Within PBEsol+U, ZrNi4In (F-43m) is found to have a unit cell volume (Z = 4) of 318.5 Å³ and a volume per atom of 13.27 Å³.
Within PET-OMAD-S (machine-learned potential), hcp elemental lithium (P63/mmc, #194) is found to have a unit cell volume of 40.51 Å³ and a number of atoms in the cell of 2.
Within r2SCAN, Pd2Cd (P63/mmc, #194) is found to have a unit cell volume of 99.65 Å³ and a number of formula units Z of 2.
Within r2SCAN, Sr2HfO4 (P42/ncm, #138) is found to have a unit cell volume (Z = 4) of 426.2 Å³.
Within PBEsol, Sn2SSeTe2 (C2, #5) is found to have a unit cell volume (12 atoms) of 373.9 Å³.
Within r2SCAN, PdPtCu6 (P4/mmm) is found to have a unit cell volume of 99.52 Å³ and a number of formula units Z of 1.
Within r2SCAN, Sc2CuZn5 (Cmcm, #63) is found to have a unit cell volume of 526.7 Å³, a number of formula units Z of 4 and a volume per atom of 16.46 Å³.
Within HSE06, EuMgAl3 (I-4m2) is found to have a unit cell volume of 229.3 Å³, a number of atoms in the cell of 10 and a volume per atom of 22.93 Å³.
Within vdW-DF, aluminium arsenide is found to have a unit cell volume (Z = 4) of 197.9 Å³.
Within BEEF-vdW, molybdenum(IV) chloride (Cmmm, #65) is found to have a unit cell volume (Z = 2) of 268.9 Å³.
NaLi3H4 (Pm-3m, #221) was studied in r2SCAN, where its unit cell volume equals 78.00 Å³ and its number of formula units Z equals 1.
Within r2SCAN, Al3C (P3, #143) is found to have a unit cell volume (80 atoms) of 1083 Å³.
Within HSE06, MnFeSe2 (I-42d) is found to have a unit cell volume (Z = 4) of 397.0 Å³.
Within PW91, indium monophosphide is found to have a unit cell volume (Z = 4) of 210.4 Å³.
EuBi2S4 (Pnma, #62) was studied in PBE+U, where its unit cell volume equals 741.2 Å³ and its number of atoms in the cell equals 28.
Within r²SCAN+rVV10, Cs4AuI3 (P4/mmm, #123) is found to have a unit cell volume (8 atoms) of 357.3 Å³ and a volume per atom of 44.66 Å³.
SrMg2Zn2 (C2/m) was studied in PBEsol, where its unit cell volume equals 243.6 Å³ and its number of atoms in the cell equals 10.
GaAsO3 (R3m, #160) was studied in LDA, where its unit cell volume (hexagonal axes) equals 183.2 Å³ and its number of atoms in the cell equals 15.
Mg2H3F (Imma, #74) was studied in PBE, where its unit cell volume (Z = 4) equals 253.6 Å³ and its volume per atom equals 10.57 Å³.
Within optB88-vdW, Mg3HgTe4 (P-43m, #215) is found to have a unit cell volume of 279.7 Å³, a number of formula units Z of 1 and a volume per atom of 34.96 Å³.
Within r2SCAN, Fe13Ge3 (Pm-3m, #221) is found to have a unit cell volume (Z = 1) of 192.3 Å³.
CsNbS2 (P-6m2, #187) was studied in HSE06, where its unit cell volume (4 atoms) equals 88.65 Å³.
Mn2Bi (P4/nmm, #129) was studied in PET-OMat-S (machine-learned potential) (remark: not the ground state), where its unit cell volume (6 atoms) equals 114.4 Å³ and its volume per atom equals 19.06 Å³.
YB (Pnma) was studied in r2SCAN, where its unit cell volume equals 293.3 Å³, its number of atoms in the cell equals 16 and its volume per atom equals 18.33 Å³.
orthorhombic molybdenum hemicarbide was studied in BLYP, where its unit cell volume (Z = 4) equals 156.0 Å³.
Within PBEsol, LiRh2As (Fm-3m, #225) is found to have a unit cell volume (Z = 4) of 201.0 Å³.
InGaAl2N4 (R3m, #160) was studied in PBE, where its unit cell volume (hexagonal axes, 24 atoms) equals 293.1 Å³.
Pd5Ni3 (Cmm2, #35) was studied in PET-OMat-S (machine-learned potential), where its unit cell volume (16 atoms) equals 220.3 Å³.
Within r2SCAN, PbVO2H (P4/mmm, #123) (remark: not the ground state) is found to have a unit cell volume of 58.49 Å³, a number of atoms in the cell of 5 and a volume per atom of 11.70 Å³.
SrGe2O5 (P-1, #2) was studied in rigid-ion Morse (force field) (remark: doubtful), where its unit cell volume equals 199.1 Å³, its number of formula units Z equals 2 and its volume per atom equals 12.45 Å³.
Within r²SCAN+rVV10, PdIrGe2 (Pmc21, #26) is found to have a unit cell volume (Z = 2) of 125.4 Å³.
Within r²SCAN+U, brownmillerite Ca2MnFeO5 is found to have a unit cell volume (36 atoms) of 442.4 Å³.